First-principles data

compound, space group, case, method, remark, result
YAlTeO6, P-31c, electrons, HSE06 + SOC, -, maximum PF/τ at 300 K with a Seebeck coefficient of at least 100 μV/K in magnitude 2.9 ×10¹⁰ W/(m K² s); maximum PF/τ at 600 K with a Seebeck coefficient of at least 100 μV/K in magnitude 19 ×10¹⁰ W/(m K² s)
sodium bismuth oxide (Na3BiO4), #13, holes in the valence band, HSE06 + SOC, -, maximum PF/τ at 300 K 9.5 ×10¹⁰ W/(m K² s); maximum PF/τ at 600 K 15 ×10¹⁰ W/(m K² s); maximum PF/τ at 900 K 16 ×10¹⁰ W/(m K² s)
AlGeP, P3m1, holes, r²SCAN + SOC, "The undoped crystal's own electrons and holes change the coefficient by 10 μV/K or more up to 10¹⁸ per cm³ at 900 K, and the second set's often at heavier doping and lower temperature too. Those values hang on the gap, and on giving electrons and holes the same relaxation time. r2SCAN usually makes a gap too narrow. HSE06 gives these bands a gap of 1.20 eV", maximum PF/τ at 300 K 5.3 ×10¹⁰ W/(m K² s); maximum PF/τ at 600 K 15 ×10¹⁰ W/(m K² s); maximum PF/τ at 900 K 26 ×10¹⁰ W/(m K² s)
Pt(SO4)2, #12, holes in the valence band, r²SCAN + SOC, "The holes are so heavy that they may hop rather than move in bands, which the calculation assumes", maximum PF/τ at 300 K 13 ×10¹⁰ W/(m K² s); maximum PF/τ at 600 K 15 ×10¹⁰ W/(m K² s); maximum PF/τ at 900 K 14 ×10¹⁰ W/(m K² s)
Ba2Ga2SiO7, #4, electron transport, HSE06 + SOC, -, maximum PF/τ at 300 K 2.7 ×10¹⁰ W/(m K² s); maximum PF/τ at 600 K 7.3 ×10¹⁰ W/(m K² s); maximum PF/τ at 900 K 13 ×10¹⁰ W/(m K² s)
Sr5Bi2OS, #123, electron transport, r²SCAN + SOC, "The undoped crystal's own electrons and holes change the coefficient by 10 μV/K or more up to 10¹⁸ per cm³ at 900 K, and the second set's often at heavier doping and lower temperature too. Those values hang on the gap, and on giving electrons and holes the same relaxation time. r2SCAN usually makes a gap too narrow", maximum PF/τ at 300 K with a Seebeck coefficient of at least 100 μV/K in magnitude 3.2 ×10¹⁰ W/(m K² s); maximum PF/τ at 600 K with a Seebeck coefficient of at least 100 μV/K in magnitude 12 ×10¹⁰ W/(m K² s); maximum PF/τ at 900 K with a Seebeck coefficient of at least 100 μV/K in magnitude 35 ×10¹⁰ W/(m K² s)
Pr2Ti2O5S2, #139, holes in the valence band, r²SCAN + SOC, "The undoped crystal's own electrons and holes change the coefficient by 10 μV/K or more up to 10¹⁸ per cm³ at 900 K, and the second set's often at heavier doping and lower temperature too. Those values hang on the gap, and on giving electrons and holes the same relaxation time. r2SCAN usually makes a gap too narrow. In the DFT code and without spin-orbit coupling, HSE06 gives these bands a gap of 2.05 eV", maximum PF/τ at 600 K with a Seebeck coefficient of at least 100 μV/K in magnitude 14 ×10¹⁰ W/(m K² s)
calcium fluoride (CaF2), #225, electron transport, r²SCAN + SOC, -, maximum PF/τ at 300 K 3.1 ×10¹⁰ W/(m K² s); maximum PF/τ at 600 K 8.7 ×10¹⁰ W/(m K² s); maximum PF/τ at 900 K 16 ×10¹⁰ W/(m K² s)
CdGa4As4Se, #160, electron transport, HSE06 + SOC, -, maximum PF/τ at 300 K 1.3 ×10¹⁰ W/(m K² s); maximum PF/τ at 600 K 4.8 ×10¹⁰ W/(m K² s); maximum PF/τ at 900 K 13 ×10¹⁰ W/(m K² s)
Al2AsP, #115, electron transport, HSE06 + SOC, -, maximum PF/τ at 300 K 3.5 ×10¹⁰ W/(m K² s); maximum PF/τ at 600 K 14 ×10¹⁰ W/(m K² s); maximum PF/τ at 900 K 30 ×10¹⁰ W/(m K² s)
Zn2Sn2AsP3, C2, electrons, HSE06 + SOC, -, maximum PF/τ at 300 K 15 ×10¹⁰ W/(m K² s); maximum PF/τ at 600 K 56 ×10¹⁰ W/(m K² s); maximum PF/τ at 900 K 100 ×10¹⁰ W/(m K² s)
Ag2HgGeTe2Se2, #5, holes in the valence band, r²SCAN + SOC, "The undoped crystal's own electrons and holes change the coefficient by 10 μV/K or more up to 10¹⁸ per cm³ at 300 K, up to 10¹⁹ at 600 K and up to 10²⁰ at 900 K, and the second set's often at heavier doping and lower temperature too. Those values, of which some even have their sign reversed, hang on the gap, and on giving electrons and holes the same relaxation time. r2SCAN usually makes a gap too narrow. HSE06 gives these bands a gap of 0.46 eV", maximum PF/τ at 300 K with a Seebeck coefficient of at least 100 μV/K in magnitude 6.2 ×10¹⁰ W/(m K² s)